DFT results

Boltzmann equation in r²SCAN run on BaVN₂ [Cmce, orthorhombic] finished: fraction of the phonon thermal conductivity carried by interband tunneling at 300 K (r2SCAN BTE) = 7 %, directionally averaged lattice thermal conductivity κ_L at 300 K from the r2SCAN phonon BTE = 3.43 W/mK